[r2SCAN] Li₂Y₂MgHfZr₃N₈ (space group Cm, no. 8): unit cell volume = 1210 Å³, number of atoms in the cell = 102
[LAK] PbSiP2 (space group I-42d): unit cell volume (16 atoms) = 383.1 Å³, volume per atom = 23.95 Å³
[r2SCAN] Sc₄TaRu₅ (space group P4/mmm, no. 123): unit cell volume = 161.7 Å³, number of formula units Z = 1
[PET-OMAD-S (machine-learned potential)] beryllium telluride (space group Cmc2₁, no. 36): unit cell volume = 177.0 Å³, number of formula units Z = 4
[r²SCAN+U] FeMoBr6 (space group P-31m): unit cell volume (8 atoms) = 254.5 Å³
[SevenNet-l3i5 (machine-learned potential)] Ni₂Cu₂In₅Bi (space group P3m1, no. 156): unit cell volume (Z = 1) = 199.0 Å³
[r2SCAN] Eu3SbN (space group Pm-3m): unit cell volume (Z = 1) = 126.1 Å³
[LDA] Tl₂Ga₂S₃Te (space group P3m1, no. 156): unit cell volume = 204.1 Å³, number of formula units Z = 1
[r²SCAN+rVV10] RhTeBr (space group R3m, no. 160): unit cell volume (hexagonal axes) = 227.1 Å³, number of atoms in the cell = 9, volume per atom = 25.23 Å³
[r2SCAN] Ba₂LuBiO₆ (space group R3̄, no. 148): unit cell volume (hexagonal axes, 30 atoms) = 465.0 Å³, volume per atom = 15.50 Å³
[r²SCAN+rVV10] UO₂Cl (space group C2/m, no. 12): unit cell volume (16 atoms) = 305.6 Å³, volume per atom = 19.10 Å³
[MACE-MPA-0 (machine-learned potential)] Mg₂ScNbO₆ (space group P4/mmm, no. 123): unit cell volume (Z = 1) = 129.4 Å³
[HSE06+D3] C₁₈H₄F₄N₄Se₄ (space group P1̄, no. 2): unit cell volume (34 atoms) = 450.3 Å³, volume per atom = 13.24 Å³
[r²SCAN+SOC] AlB (space group R3m, no. 160): unit cell volume (hexagonal axes) = 133.2 Å³, number of formula units Z = 6
[PBE+U] skutterudite EuFe₄Sb₁₂: unit cell volume (Z = 2) = 781.0 Å³, volume per atom = 22.97 Å³
[r²SCAN+rVV10] Y₂GeTe₄ (space group R3̄m, no. 166): unit cell volume (hexagonal axes, Z = 3) = 678.5 Å³
[r²SCAN+D4] zirconium triselenide (space group P2₁/m, no. 11): unit cell volume (8 atoms) = 194.9 Å³
[PBEsol] K₂CaSiO₄ (space group I4̄2m, no. 121): unit cell volume = 258.3 Å³, number of formula units Z = 2, volume per atom = 16.14 Å³
[CHGNet 0.3.0 (machine-learned potential)] elemental antimony (space group P4/mmm, no. 123): unit cell volume = 30.24 Å³, number of atoms in the cell = 1
[r2SCAN] CaNi2Al (space group Fm-3m): unit cell volume = 241.9 Å³, number of formula units Z = 4
[r2SCAN] U₂Cu₄Sb₅ (space group I4/mmm, no. 139): unit cell volume = 473.3 Å³, number of formula units Z = 2
[PET-OMat-S (machine-learned potential)] AuCu3-type ScPd₃: unit cell volume (Z = 1) = 64.33 Å³
[HSE06] AgGaSTe (space group I212121): unit cell volume (Z = 4) = 415.9 Å³, volume per atom = 26.00 Å³
[PBEsol] zinc germanium dinitride (space group R3m, no. 160): unit cell volume (hexagonal axes, Z = 3) = 138.3 Å³
[PBE] BaSrRu2O6 (space group Amm2): unit cell volume = 259.7 Å³, number of formula units Z = 2
[r2SCAN] Zr₅Pt₃ (space group P6₃/mcm, no. 193): unit cell volume (Z = 2) = 318.2 Å³
[r2SCAN] Ga₄B₆O₁₅ (space group R3, no. 146): unit cell volume (hexagonal axes, 75 atoms) = 799.5 Å³, volume per atom = 10.66 Å³
[PBE] In₃GaTe₄ (space group I422, no. 97): unit cell volume = 517.8 Å³, number of formula units Z = 2, volume per atom = 32.36 Å³
[SevenNet-0 (machine-learned potential)] Rb₄SnP₂ (space group R3̄m, no. 166): unit cell volume (hexagonal axes, Z = 3) = 871.7 Å³
[PBE] DyPtIn (space group P6̄2m, no. 189): unit cell volume = 197.8 Å³, number of formula units Z = 3
[PBE+D3(BJ)] NbMoSe2S2 (space group P-6m2): unit cell volume = 229.7 Å³, number of atoms in the cell = 12
[optB88-vdW] AgCl (space group P63mc): unit cell volume (Z = 2) = 109.3 Å³